1. Zn3O9S2 (space group P2_1/m, #11), O interstitial, Δμ at the growth limit of lowest defect ΔH_f: r2SCAN with HSE06 band edges formation energy at the VBM for charge state +1 1.93 eV, formation energy at the VBM for charge state 0 3.10 eV, formation energy at the VBM for charge state -1 5.87 eV, formation energy at the VBM for charge state -2 9.00 eV